Simulation summary

| Crystal | Symmetry | Method | Result |
|---|---|---|---|
| silver zinc vanadium sulfide (AgZnVS$_{4}$) | I$\bar{4}$, No. 82 | PET-OMAD-S (machine-learned potential) | cell volume 305.2 Å³; number of atoms in the cell 14; volume per atom 21.80 Å³ |
| lithium iron palladium nitride (LiFe$_{6}$PdN$_{2}$) | P4/mmm, No. 123 | r²SCAN | unit cell volume 221.2 Å³; number of formula units Z 2 |
| Fe$_{4}$Co$_{4}$SiGe$_{3}$ | Pm, No. 6 | PET-OMat-S (machine-learned potential) | cell volume V 139.8 Å³; number of formula units Z 1 |
| Co-Pd-Ni compound CoPdNi | P3m1, No. 156 | GGA-PBE | volume of the unit cell (Z = 1) 37.80 Å³ |
| Ag2ZnGeTe4 | I-4 | SCAN+rVV10 | volume of the unit cell (16 atoms) 473.4 Å³ |
| rock-salt cadmium sulphide | Fm$\bar{3}$m, No. 225 | GGA-PBEsol | unit cell volume (Z = 4) 158.0 Å³ |
| W-Ta compound W$_{5}$Ta | Cmmm, No. 65 | r²SCAN | conventional cell volume 195.1 Å³; number of atoms in the cell 12 |
| Fe-Co-Pd compound Fe$_{3}$CoPd$_{4}$ | C2/m, No. 12 | MACE-MPA-0 (machine-learned potential) | unit cell volume 222.8 Å³; number of atoms in the cell 16 |
| orthorhombic LiPbInO4 | Imma, No. 74 | HSE | unit cell volume (Z = 4) 377.2 Å³ |
| Ba2Sr2CuPdO4Se2 | I-4m2 | vdW-DF3-opt1 | unit cell volume 461.6 Å³; number of atoms in the cell 24 |
| cubic hafnia | - | revPBE | unit cell volume 134.2 Å³; number of atoms in the cell 12; volume per atom 11.19 Å³ |
| manganese cobalt silicide (Mn$_{3}$CoSi) | Cmcm, No. 63 | r2SCAN+rVV10 | conventional cell volume (Z = 4) 244.6 Å³; volume per atom 12.23 Å³ |